Task: estimate the r²SCAN result for ordered LaTa₀.₅Nb₀.₅O₄ (Cm, monoclinic) (1:1 superlattice).
Answer: formation energy from the elements -3.51 eV per atom